Calculated properties

We ran r²SCAN on ZrTiSi [Pnma] and found that its unit cell volume (Z = 4) is 213.0 Å³.
When RbCaH2F [P4/mmm, No. 123] is calculated with r²SCAN, the volume of the unit cell is 90.07 Å³, the number of atoms in the cell is 5 and the volume per atom is 18.01 Å³.
We ran MACE-MPA-0 (machine-learned potential) on CsRbMgCdSb2 [Pmm2, No. 25] and found that its cell volume is 220.5 Å³ and its number of formula units Z is 1.
When MnS2 [R-3m, No. 166] is calculated with r²SCAN, the unit-cell volume (hexagonal axes) is 192.4 Å³ and the number of formula units Z is 3.
We ran PET-MAD-S 1.6 (machine-learned potential) on In2Cu3SnSb3 [Cm] and found that its volume of the unit cell (Z = 2) is 401.8 Å³.
When CsRbHgF6 [P3m1, No. 156] is calculated with PET-MAD-S 1.6 (machine-learned potential), the conventional cell volume is 163.9 Å³ and the number of atoms in the cell is 9.
When Y3Pd4 [R-3] is calculated with PBEsol, the unit cell volume (hexagonal axes, Z = 6) is 837.9 Å³ and the volume per atom is 19.95 Å³.
We ran r²SCAN on ThN2 [C2/c, No. 15] and found that its unit-cell volume is 163.4 Å³, its number of atoms in the cell is 12 and its volume per atom is 13.62 Å³.
When W2Ir4CuNi [P4/nmm] is calculated with PBEsol, the unit cell volume (16 atoms) is 219.4 Å³.
When RbSrUCl6 [P-31c, No. 163] is calculated with r2SCAN+U, the unit cell volume (Z = 2) is 661.1 Å³ and the volume per atom is 36.73 Å³.
When Ca3BN3 [P4/mmm] is calculated with r²SCAN, the unit cell volume (Z = 1) is 102.0 Å³.
When PdIn [Pm-3m] is calculated with PET-MAD-S 1.6 (machine-learned potential), the unit-cell volume is 35.11 Å³ and the number of formula units Z is 1.
We ran BEEF-vdW on SnMo3S6Te2 [P3m1, No. 156] and found that its volume of the conventional unit cell (12 atoms) is 267.5 Å³.
We ran r²SCAN on Cu2Ge [P4/nmm] and found that its volume of the conventional unit cell (6 atoms) is 81.35 Å³.
When TaS [P-6m2, No. 187] is calculated with PET-OMAD-S (machine-learned potential), the volume of the unit cell (Z = 1) is 30.02 Å³.
When Ir4Co [R-3m, No. 166] is calculated with HSE06, the cell volume (hexagonal axes) is 206.4 Å³ and the number of formula units Z is 3.